Simulation summary

Q: What does r²SCAN+rVV10 give for P63/mmc Tl(10-10) on I4/mmm Ba2HfS4(001)?
A: The d$_{min}$ (film–substrate) is 2.98 Å and the interfacial dipole shift is 0.44 eV.

Task: estimate the r²SCAN + SOC result for TiCrGe [P-62m].
Answer: magnetocrystalline anisotropy K 0.15 MJ/m³, E$_{MCA}$ 0.043 meV per magnetic atom, μ₀H_a 0.87 T, κ (magnetic hardness) 0.99, theoretical maximum energy product 39 kJ/m³ and spin magnetization 0.44 T

Task: estimate the r²SCAN+rVV10 result for Ca$_{4}$Y$_{3}$ScTe$_{8}$ [R$\bar{3}$m].
Answer: N(E$_{F}$) 0.44 per eV per atom

Task: estimate the r²SCAN+rVV10 result for ordered Sn$_{0.375}$Ge$_{0.5}$Si$_{0.125}$ [R3m].
Answer: calculated bandgap 0.00 eV

Task: estimate the r²SCAN+D3(BJ) result for CCl3F3Si [C2/m].
Answer: calculated lowest direct band-gap energy E$_{dir}$ 6.839 eV

Task: estimate the r²SCAN result for Ag$_{2}$PHSe$_{4}$ [P1].
Answer: formation enthalpy -0.12 eV per atom

Task: estimate the r²SCAN result for Cs2Zn3NpF12 [R-3m].
Answer: VB1–VB2 splitting in the spin channel of the VBM 0.07 eV and energy separation between the spin-up and spin-down valence-band maxima 0.26 eV

Q: What does r²SCAN+rVV10 give for monolayer PbI2 on W(111)?
A: The WF of the contact is 4.288 eV.

Q: What does r²SCAN give for half-Heusler TiRhSb [F$\bar{4}$3m] (evaluated at temperature T = 600 K)?
A: The frequency ω at which the normalized cumulative κ$_{L}$ reaches 50% is 70 1/cm and the frequency ω at which the normalized cumulative κ$_{L}$ reaches 90% is 137 1/cm.

Q: What does r²SCAN+rVV10 give for C$_{11}$H$_{11}$NO$_{3}$S$_{2}$ [P$\bar{1}$]?
A: The mean atomic volume is 10.1 Å3/atom.

Q: What does GGA-PBEsol give for Cs$_{2}$BiSbS$_{4}$ [R3m] (m/n superlattice, m = 2, n = 2)?
A: The hole eff. mass (directional harmonic avg.) is 2.094 m_e.

Task: estimate the r²SCAN result for CaSF [Cmce] (at 300 K).
Answer: frequency ω at which the normalized cumulative κ$_{L}$ reaches 50% 85 1/cm and frequency ω at which the normalized cumulative κ$_{L}$ reaches 90% 200 1/cm

Task: estimate the Boltzmann equation in PET-OMat, on a structure that the potential relaxed and DFT didn't, with La's mass set to 175 result for La$_{2}$Mn$_{2}$O$_{7}$ [Fd$\bar{3}$m] (temperature: 300, mass of: La, mass: 175.0).
Answer: mean phonon thermal conductivity at room temperature from ML-potential Boltzmann transport with mass substitution on one element 4.67 W/m·K, largest eigenvalue of the κ$_{l}$ tensor at room temperature (Peierls–Boltzmann equation, machine-learned force field, mass of one species rescaled) 4.67 W/m·K, lowest directional κ$_{L}$ at room temperature from the phonon Boltzmann transport equation using a machine-learning interatomic potential, with one element's mass modified 4.67 W/m·K, κ$_{lat}$ anisotropy (max/min) at room temperature from the phonon BTE using an ML potential, with mass substitution on one element 1.00, isotopically pure κ$_{lat}$ at room temperature (orientational average, phonon BTE, machine-learned force field, mass substitution on one element) 4.67 W/m·K and mean relative phonon linewidth at room temperature (BTE, machine-learning potential, one element's mass changed) 2.24 %

Task: estimate the GGA-PBEsol result for La$_{2}$Pd$_{4}$Pt$_{2}$Al [C2/m].
Answer: calculated bandgap 0.00 eV

Task: estimate the r²SCAN result for Zn$_{3}$Al$_{2}$ [R$\bar{3}$m].
Answer: 11 component of the elastic stiffness tensor in Voigt notation 120 GPa, 12 component of the elastic stiffness tensor in Voigt notation 48.8 GPa, 13 component of the elastic stiffness tensor in Voigt notation 84.8 GPa, 33 component of the elastic stiffness tensor in Voigt notation 125 GPa, 44 component of the elastic stiffness tensor in Voigt notation 65.1 GPa and 14 component of the elastic stiffness tensor in Voigt notation 15.4 GPa

Q: What does r²SCAN give for Ir$_{3}$Zn$_{4}$ [P6$_{3}$/m]?
A: The average Bader charge of Ir is -0.57 e and the average Bader charge of Zn is 0.43 e.

Task: estimate the r²SCAN+rVV10 result for the Ar(110) (Fm$\bar{3}$m)/PdS(101) (P4$_{2}$/m) interface.
Answer: work of separation W$_{sep}$ 0.159 J m-2, d$_{min}$ (film–substrate) 2.91 Å and interfacial dipole shift -0.539 eV

Q: What does r²SCAN shifted to the HSE06 gap give for TlVO$_{2}$(SO$_{4}$)·3H$_{2}$O [P2$_{1}$]?
A: The static refractive index n(0) is 1.79, the electronic dielectric constant is 3.21, the n(589 nm) is 1.83, the long-wavelength birefringence is 0.119, the birefringence at 589 nm is 0.130 and the Abbe no. is 27.

Q: What does r²SCAN give for Bi$_{3}$Cu$_{4}$InW$_{8}$O$_{32}$ [P$\bar{1}$]?
A: The mean atomic volume is 13.0 Å3/atom.

Task: estimate the r²SCAN result for La$_{2}$MgSn$_{2}$ [P4/mbm].
Answer: n(La 5d) per atom summed over filled states 2.3, occupied La 5d band centre relative to E$_{F}$ -1.68 eV, n(La 4f) per atom summed over filled states 0.1, occupied La 4f band centre relative to E$_{F}$ -1.28 eV, n(Sn 5s) per atom summed over filled states 1.4 and occupied Sn 5s band centre relative to E$_{F}$ -7.31 eV

Task: estimate the GGA-PBEsol result for InAl3N2P2 [P3m1].
Answer: formation enthalpy -0.44 eV per atom

Task: estimate the r²SCAN+rVV10 result for Rb2Y2PaSe6 [C2/m].
Answer: average electron effective mass 2.20 m_e

Q: What does MACE-MPA-0 (machine-learned potential) give for ScRe2 [P63/mmc]?
A: The formation enthalpy is -0.34 eV per atom.

Task: estimate the r²SCAN result for ScMnAl [Amm2].
Answer: formation enthalpy -0.39 eV per atom

Q: What does r²SCAN give for YSi$_{5}$ [P$\bar{1}$]?
A: The theoretical density is 3.08 g/cm^3, the ΔE vs. competing phases is 48 meV per atom, the cohesive energy per atom is 4.85 eV per atom and the electronic density of states at the Fermi level N(E$_{F}$) is 0.18 per eV per atom.

Task: estimate the HSE06 + SOC result for p-type conduction in NaMgSb [P4/nmm].
Answer: S at carrier concentration 1e+18 cm⁻³ and T = 900 K 685 uV/K, S at carrier concentration 1e+19 cm⁻³ and T = 900 K 489 uV/K, S at carrier concentration 1e+20 cm⁻³ and T = 900 K 299 uV/K and S at carrier concentration 1e+21 cm⁻³ and T = 900 K 132 uV/K

Task: estimate the r²SCAN result for a disordered solid solution of ZnSi$_{0.125}$Ge$_{0.875}$N$_{2}$ [Pna2$_{1}$].
Answer: mean first-shell distance R for Si–N pairs 1.76 Å and mean first-shell distance R for Ge–N pairs 1.86 Å

Q: What does r²SCAN+U give for Ba2CrWO6 [I4/mmm] (at 600 K)?
A: The a-axis lattice thermal conductivity of a single 100 nm grain is 2.4 W/m·K, the single-grain lattice thermal conductivity κ$_{l}$ (b axis, 100 nm grain) is 2.4 W/m·K and the intragrain lattice thermal conductivity along c for a grain size of 100 nm is 1.4 W/m·K.

Task: estimate the r²SCAN with HSE06 band edges result for an aluminum dopant on a hafnium site in Hf$_{3}$SnO$_{8}$ [P2] (1c position, (x, y, z) = (0.5, 0.5, 0)).
Answer: emission linewidth at room temperature for electron capture by the 0 charge state 0.73 eV

Task: estimate the r²SCAN with HSE06 band edges result for a lithium dopant on a cadmium site in Cu$_{2}$CdSiTe$_{2}$S$_{2}$ [Fmm2] (growth conditions giving the lowest defect formation energy).
Answer: defect formation energy with E$_{F}$ halfway between the VBM and CBM -0.14 eV

Task: estimate the PBEsol+SOC result for an aluminum dopant on a molybdenum site in tetragonal strontium molybdate (on 1 of 4 sublattice sites).
Answer: total magnetic moment per cell 2.999 μB, largest on-site spin moment 0.557 μB and maximum magnitude of the site-projected orbital moment 0.004 μB

Task: estimate the r²SCAN result for Re2Al [I4/mmm].
Answer: Re–Re nearest-neighbor distance 2.61 Å and minimum Re–Al interatomic distance 2.66 Å